Calculated properties

PBE gives WRuN (I-4m2) a conventional cell volume of 143.7 Å³ and a number of atoms in the cell of 12.
r2SCAN predicts that Na3Ca3AsSb2 (P-62m) has a conventional cell volume of 246.5 Å³, a number of formula units Z of 1 and a volume per atom of 27.39 Å³.
PBE gives BiGa2N3 (P3m1) a conventional cell volume of 172.7 Å³ and a number of atoms in the cell of 12.
PET-OMAD-S (machine-learned potential) gives CdInAsS (R3m) a conventional cell volume (hexagonal axes) of 319.1 Å³ and a number of atoms in the cell of 12.
LDA predicts that CaPb2Te3 (I4/mmm) has a conventional cell volume (Z = 2) of 386.0 Å³.
PBEsol gives In2GeHfO7 (Cm) a conventional cell volume of 307.3 Å³, a number of formula units Z of 2 and a volume per atom of 13.97 Å³.
B3LYP gives B2 ScAg a conventional cell volume (Z = 1) of 41.52 Å³.
CHGNet 0.3.0 (machine-learned potential) gives tetragonal Ruddlesden-Popper Sr3Hf2O7 (I4/mmm) a conventional cell volume of 359.3 Å³, a number of formula units Z of 2 and a volume per atom of 14.97 Å³.